DFT results

formula; symmetry; system; theory; remark; result
monoclinic HfO₂; -; substitutional N impurity at the O site paired with a substitutional Lu impurity at the Hf site (N_O–Lu_Hf); hybrid DFT (HSE06); the host may rearrange around Lu_Hf–N_O(+1); "trap level E_t − E_v (+1/-2) 2.05 eV; trap depth E_c − E_t (+1/-2) 3.64 eV"
Ca₃Ti₂O₇; Cmc2₁; substitutional Nb impurity at the Ti site (Nb_Ti); DD-RSH-CAM; further charges may be stable; trap level E_t − E_v (+1/0) 4.67 eV
MgCd₄Te₅; R3m; missing Cd atom (V_Cd), Wyckoff site 3a, x = 0, y = 0, z = 0.2; r2SCAN+rVV10 with HSE06 band edges; -; "trap level E_t − E_v (+2/0) 0.12 eV; trap depth E_c − E_t (+2/0) 1.67 eV; trap level E_t − E_v (-1/-2) 0.86 eV; trap depth E_c − E_t (-1/-2) 0.92 eV"
KNdS₂; R-3m; Nd-on-K antisite defect (Nd_K); hybrid DFT (HSE06); "further charges may be stable; 4f levels left out"; "trap level E_t − E_v (+2/+1) 2.90 eV; trap depth E_c − E_t (+2/+1) 0.23 eV; trap level E_t − E_v (+1/0) 3.07 eV; trap depth E_c − E_t (+1/0) 0.06 eV"
Ti₂Pd₂AlSb; I-42d; substitutional Ge impurity at the Sb site (Ge_Sb); hybrid DFT (HSE06); -; "trap level E_t − E_v (0/-1) 0.09 eV; trap depth E_c − E_t (0/-1) 0.78 eV"
BeP₂; C2/c; substitutional Se impurity at the P site (Se_P), Wyckoff site 8f, x = 0.17, y = 0.06, z = 0.92; hybrid DFT (HSE06); further charges may be stable; "trap level E_t − E_v (+1/0) 1.12 eV; trap depth E_c − E_t (+1/0) 0.43 eV"
B1 AlN; -; substitutional Ni impurity at the Al site (Ni_Al); r2SCAN with HSE06 band edges; -; "trap level E_t − E_v (-2/-3) 5.57 eV; trap depth E_c − E_t (-2/-3) 0.49 eV"
monoclinic WO₃; P2₁/c; substitutional S impurity at the O site (S_O), crystallographic site 4e, x/a = 0.22, y/b = 0.04, z/c = 0.51; hybrid DFT (HSE06); further charges may be stable; "trap level E_t − E_v (+4/0) 2.44 eV; trap depth E_c − E_t (+4/0) 0.46 eV"
Ag₂ZnSnS₄; I-4; missing Zn atom (V_Zn); hybrid DFT (HSE06); further charges may be stable; "trap level E_t − E_v (+2/0) 0.01 eV; trap depth E_c − E_t (+2/0) 1.63 eV; trap level E_t − E_v (0/-2) 0.79 eV; trap depth E_c − E_t (0/-2) 0.84 eV"
Na₂LuMoO₄(PO₄); Ibca; Na-on-Lu antisite defect (Na_Lu); hybrid DFT (HSE06); further charges may be stable; "trap level E_t − E_v (-1/-2) 1.28 eV; trap depth E_c − E_t (-1/-2) 4.43 eV"
amorphous O-Al (40 at.% Al, balance O); -; substitutional F impurity at the O site (F_O), mean of the individual site values; hybrid DFT (HSE06); "this method failed its lab check; a learned potential made the glass; often metastable"; "trap level E_t − E_v (+1/0) 5.41 eV; trap depth E_c − E_t (+1/0) 0.06 eV"
Y₃ONS₂; C2/m; substitutional Mg impurity at the Y site (Mg_Y), 4i position, fractional coordinates 0.2, 0, 0.67; hybrid DFT (HSE06); further charges may be stable; "trap level E_t − E_v (0/-1) 0.73 eV; trap depth E_c − E_t (0/-1) 2.51 eV"